DFT results

## OsSi (Pm-3m)
PET-OMAD-S (machine-learned potential) results
conventional cell volume (Z = 1): 25.27 Å³

## Ni2HfSb (P63/mmc)
r²SCAN results
conventional cell volume (8 atoms): 124.5 Å³

## PdIrGd2Si2 (Pmc21, #26)
PBE+U results
conventional cell volume: 229.0 Å³
number of atoms in the cell: 12

## Nb3TiHf2O9N3 (P21, #4)
HSEsol results
conventional cell volume: 380.9 Å³
number of atoms in the cell: 36
volume per atom: 10.58 Å³